DFT results

crystal, space group, system, method, remark, top optical phonon [cm⁻¹]
monoclinic Y₄C₇, #14, -, r2SCAN, without LO-TO splitting, 1798
monoclinic AlLuO₃, #11, -, PET-OMAD-S (machine-learned potential), without LO-TO splitting, 752
orthorhombic ZnMg₂Se₂S, #36, -, r2SCAN, without LO-TO splitting, 336
tetragonal PtSr₂Se, #123, -, PET-MAD-S 1.6 (machine-learned potential), without LO-TO splitting, 154
trigonal Al₃Ba₃Ge₂SbO₁₄, #150, -, r2SCAN, without LO-TO splitting, 870
cubic RuPu, #221, -, AM05, doubtful; without LO-TO splitting, 126
monoclinic Bi₂Sr₂O₅, #14, -, r2SCAN, without LO-TO splitting, 607
tetragonal YC₂, -, -2% (001) biaxial strain, HSE06, without LO-TO splitting, 1714
Sr7W4O19, C2/m, -, r2SCANh, without LO-TO splitting, 906
orthorhombic InAsO₄, #63, -, r2SCAN, without LO-TO splitting, 904
tetragonal NaN₃, #140, -, optPBE-vdW, without LO-TO splitting, 2116
tetragonal BaLaCuO₅B, #100, -, r2SCAN, without LO-TO splitting, 1244